Calculated properties

Task: estimate the r2SCAN+D3(BJ)-ATM result for the UCs2O4 (100) surface (I4/mmm) (thickness t = 4.4 Å).
Answer: surface EA 1.67 eV

Task: estimate the r2SCAN+rVV10 result for amorphous Al2O3–HfO2–Ta2O5 (38.3 mol% Al2O3, 58.2 mol% HfO2, 3.5 mol% Ta2O5) (remark: a learned potential made the glass; this method failed its lab check; its conductivities tend to be low).
Answer: kAF (T = 600 K) 1.12 W/(m·K)